DFT results

DFT-r2SCAN predicts that Ca3MoO5 in P21/c has a theoretical smallest direct band-gap energy Eg,dir of 0.60 eV.
GW (G₀W₀@r2SCAN) predicts that YCrTeO₆ in No. 163 has a theoretical smallest direct band-gap energy Eg,dir of 4.29 eV, a theoretical band gap including spin-orbit coupling of 4.19 eV, a quasiparticle weight at the valence band maximum of 0.73 and a QP renormalization factor Z_CBM of 0.80.
DFT-HSE06 predicts that RbK2In3F12 in R-3m has a theoretical smallest direct band-gap energy Eg,dir of 6.72 eV and a theoretical band gap including spin-orbit coupling of 6.72 eV.
DFT-HSE06 predicts that Ti₂TaO₂N₃ in No. 63 has a theoretical smallest direct band-gap energy Eg,dir of 2.27 eV.
DFT-HSE06 predicts that RbMnNpO6 in P312 has a theoretical smallest direct band-gap energy Eg,dir of 2.93 eV and a theoretical band gap including spin-orbit coupling of 2.63 eV.
DFT-HSE06 predicts that K₂SrThS₄ in No. 10 has a theoretical smallest direct band-gap energy Eg,dir of 3.26 eV, a theoretical band gap including spin-orbit coupling of 3.24 eV and a theoretical direct band gap with SOC of 3.24 eV.
DFT-r2SCAN gives EuIrAgH₆ in No. 216 a theoretical smallest direct band-gap energy Eg,dir of 0.15 eV and a theoretical band gap including spin-orbit coupling of 0.00 eV.
DFT-HSE06 predicts that BaSm₂PtO₅ in No. 127 (remark: 4f levels left out) has a theoretical smallest direct band-gap energy Eg,dir of 4.01 eV, a theoretical band gap including spin-orbit coupling of 3.75 eV and a theoretical direct band gap with SOC of 3.86 eV.
DFT-HSE06 gives trigermanium tetranitride (Ge₃N₄) in No. 220 a theoretical smallest direct band-gap energy Eg,dir of 3.39 eV.
r2SCAN+rVV10 predicts that C₁₄H₁₄Sn in No. 2 has a theoretical smallest direct band-gap energy Eg,dir of 2.94 eV and a theoretical band gap including spin-orbit coupling of 2.83 eV.
DFT-HSE06 gives BiGa₂RuO₈ in No. 65 a theoretical smallest direct band-gap energy Eg,dir of 1.44 eV.
DFT-HSE06 predicts that Y₄GeTe₄ in No. 12 has a theoretical smallest direct band-gap energy Eg,dir of 0.93 eV and a theoretical band gap including spin-orbit coupling of 0.00 eV.
DFT-HSE06 predicts that Cu₄SnP₁₀ in No. 160 has a theoretical smallest direct band-gap energy Eg,dir of 1.49 eV.
DFT-HSE06 predicts that Li₂GaVO₄ in No. 2 has a theoretical smallest direct band-gap energy Eg,dir of 3.03 eV.
DFT-HSE06 gives Sr2PaScAs4 in P2/m a theoretical smallest direct band-gap energy Eg,dir of 0.74 eV, a theoretical band gap including spin-orbit coupling of 0.65 eV and a theoretical direct band gap with SOC of 0.65 eV.
DFT-HSE06 predicts that CrP2O8 in C2/c has a theoretical smallest direct band-gap energy Eg,dir of 2.01 eV.
DFT-HSE06 predicts that Na₂CdSnS₄ in No. 82 has a theoretical smallest direct band-gap energy Eg,dir of 2.97 eV.
DFT-HSE06 gives BiPaS3 in P21/m a theoretical smallest direct band-gap energy Eg,dir of 0.51 eV and a theoretical band gap including spin-orbit coupling of 0.00 eV.
DFT-HSE06 predicts that LuZn3P3 in P63/mmc has a theoretical smallest direct band-gap energy Eg,dir of 2.09 eV, a theoretical band gap including spin-orbit coupling of 0.96 eV, a crystallographic density Dx of 5.71 g/cc and a decomposition energy (negative if stable) of -1 meV per atom.
DFT-HSE06 predicts that TbBiNi2O6 in R3 (remark: 4f levels left out) has a theoretical smallest direct band-gap energy Eg,dir of 2.32 eV and a theoretical band gap including spin-orbit coupling of 2.16 eV.
DFT-HSE06 predicts that AcUZrS₆ in No. 163 has a theoretical smallest direct band-gap energy Eg,dir of 2.51 eV.
DFT-HSE06 predicts that MgCdZn2O4 in I-42m has a theoretical smallest direct band-gap energy Eg,dir of 2.48 eV.
DFT-HSE06 gives Cs₂CeO₃ in No. 36 a theoretical smallest direct band-gap energy Eg,dir of 4.08 eV.
DFT-HSE06 predicts that Ag₂HgSiSe₂S₂ in No. 5 has a theoretical smallest direct band-gap energy Eg,dir of 1.42 eV, a theoretical band gap including spin-orbit coupling of 1.24 eV and a theoretical direct band gap with SOC of 1.37 eV.
DFT-HSE06 predicts that C₁₀H₈N₂O₄Zn in No. 2 has a theoretical smallest direct band-gap energy Eg,dir of 3.87 eV and a theoretical band gap including spin-orbit coupling of 3.87 eV.
DFT-HSE06 gives lead zirconate titanate 50/50 (Pb₂ZrTiO₆) in No. 107 a theoretical smallest direct band-gap energy Eg,dir of 3.87 eV, a theoretical band gap including spin-orbit coupling of 3.12 eV and a theoretical direct band gap with SOC of 3.59 eV.
r2SCAN+U predicts that La3GdCu2O8 in P4mm has a theoretical smallest direct band-gap energy Eg,dir of 1.00 eV.
DFT-HSE06 predicts that Y₆PtI₁₀ in No. 2 has a theoretical smallest direct band-gap energy Eg,dir of 1.22 eV, a theoretical band gap including spin-orbit coupling of 1.05 eV and a theoretical direct band gap with SOC of 1.13 eV.
r2SCAN+rVV10 predicts that RbHgUCl₆ in No. 163 has a theoretical smallest direct band-gap energy Eg,dir of 0.94 eV and a theoretical band gap including spin-orbit coupling of 0.75 eV.
r2SCAN+rVV10 predicts that zinc diarsenide (ZnAs₂) in No. 14 has a theoretical smallest direct band-gap energy Eg,dir of 0.50 eV. In experiments on it, the band gap is 0.92 eV.
DFT-HSE06 gives Sr₂BiCuO₆ in No. 12 a theoretical smallest direct band-gap energy Eg,dir of 2.48 eV, a theoretical band gap including spin-orbit coupling of 2.07 eV and a theoretical direct band gap with SOC of 2.48 eV.
DFT-HSE06 gives AgMgF₆ in No. 163 a theoretical smallest direct band-gap energy Eg,dir of 2.13 eV.